Calculated properties

Co(0001)/HfGeO<sub>4</sub>(001) | r2SCAN+rVV10 | spacing 1.37 Å
Rh(001)/corundum-type Al<sub>2</sub>O<sub>3</sub>(01−12) | r2SCAN+rVV10 | spacing 1.99 Å
Pt(111)/MoO<sub>3</sub>(100) | r2SCAN+rVV10 | spacing 2.12 Å
Fe(110)/WO<sub>3</sub>(001) | r2SCAN+rVV10 | spacing 1.10 Å
Pd(111)/C54-type TiSi<sub>2</sub>(111) | r2SCAN+rVV10 | spacing 1.40 Å
Cr(110)/LiYF<sub>4</sub>(112) | r2SCAN+rVV10 | spacing 1.80 Å
Rh(111)/zinc blende-type BN(110) | r2SCAN+rVV10 | spacing 1.98 Å
CuZn(110)/4H-type SiC(10−10) | r2SCAN+rVV10 | spacing 1.61 Å